Calculated properties

| crystal | symmetry | functional | result |
|---|---|---|---|
| SrHf2Ta4N10 | Amm2 | r2SCAN | cell volume V 444.4 Å³; number of atoms in the cell 34; volume per atom 13.07 Å³ |
| tetragonal ZnO | I4/m, tetragonal | BLYP | cell volume V (16 atoms) 240.6 Å³ |
| tetragonal HfZrMoCo | P4mm, tetragonal | MS-B86bl | cell volume V 68.50 Å³; number of atoms in the cell 4 |
| Cs2RbAu3 | Immm | r2SCAN | cell volume V (12 atoms) 473.9 Å³; volume per atom 39.49 Å³ |
| tetragonal Fe3GeN | P-4m2, tetragonal | r2SCAN | cell volume V (Z = 1) 57.45 Å³; volume per atom 11.49 Å³ |
| monoclinic Sc6TeS4 | C2/m, monoclinic | r2SCAN | cell volume V 438.7 Å³; number of formula units Z 2 |
| Na6ZnSe2S2 | Cmc21 | PET-OMat-S (machine-learned potential) | cell volume V 1032 Å³; number of atoms in the cell 44; volume per atom 23.45 Å³ |
| monoclinic PbGe3STe2Se | Cm, monoclinic | WC | cell volume V 398.5 Å³; number of formula units Z 2; volume per atom 24.91 Å³ |